Computed values

formula & space group & theory & result \\
\hline
L12 Cu3Ag & - & DFT (r2SCAN) & conventional cell volume (Z = 1) 51.76 Å³ \\
rock-salt CrN & - & SCAN & unit-cell volume 70.88 Å³; number of atoms in the cell 8; volume per atom 8.860 Å³ \\
Ag2Cd7S8 & #115 & r2SCAN+rVV10 & cell volume (Z = 1) 409.4 Å³ \\
Na8Ti3SnO12 & #5 & DFT-PBEsol & volume of the unit cell 539.4 Å³; number of formula units Z 2 \\
HfTa2Pt2S10 & C2/m & DFT (LDA) & volume of the conventional unit cell (Z = 2) 562.3 Å³ \\
CTe2 & #136 & rVV10 & volume of the conventional unit cell (Z = 2) 209.8 Å³ \\
Au3In & #59 & DFT-PBEsol & cell volume V (8 atoms) 143.3 Å³ \\
MgHg3S2Te2 & #8 & DFT (r2SCAN) & volume of the conventional unit cell 480.7 Å³; number of atoms in the cell 16 \\
Bi3O4Cl & #123 & DFT (r2SCAN) & volume of the conventional unit cell 140.3 Å³; number of formula units Z 1; volume per atom 17.53 Å³ \\
ZrCoSi2 & R-3m & DFT-PBEsol & conventional cell volume (hexagonal axes, 12 atoms) 170.6 Å³; volume per atom 14.22 Å³ \\
zinc-blende SiGe & - & WC & cell volume V 173.2 Å³; number of formula units Z 4; volume per atom 21.65 Å³ \\
TiPd2 & #139 & optPBE-vdW & conventional cell volume (Z = 2) 94.11 Å³ \\
Cu9Ta16O48 & #69 & DFT (r2SCAN) & unit cell volume 3413 Å³; number of formula units Z 4 \\
MgSi4 & #87 & DFT-PBEsol & volume of the conventional unit cell (Z = 2) 154.6 Å³ \\
Cd3Hg2S4Te & #44 & hybrid DFT (HSE06) & unit cell volume 549.6 Å³; number of formula units Z 2; volume per atom 27.48 Å³ \\
TiSbTe4 & #8 & r2SCAN+D4 & unit cell volume (24 atoms) 712.1 Å³ \\
Pb3GeTe8 & #89 & hybrid DFT (HSE06) & unit cell volume (12 atoms) 383.4 Å³ \\
Pb2InVO6 & #123 & DFT (LDA) & unit-cell volume (Z = 1) 124.4 Å³; volume per atom 12.44 Å³ \\
Ag15InAl4 & #123 & DFT (r2SCAN) & conventional cell volume 339.8 Å³; number of atoms in the cell 20 \\
AgIn & #12 & DFT-PBE & cell volume 86.90 Å³; number of formula units Z 2 \\
SnSi5 & P3m1 & PET-OMAD-S (machine-learned potential) & unit cell volume (6 atoms) 132.9 Å³; volume per atom 22.15 Å³ \\
Pd4In & #74 & r2SCAN+rVV10 & unit cell volume (Z = 4) 315.0 Å³ \\
SnSiO4 & #216 & DFT (LDA) & unit cell volume 516.8 Å³; number of atoms in the cell 24 \\
CoNi2Si6 & I4/mmm & DFT (LDA) & cell volume 225.6 Å³; number of atoms in the cell 18 \\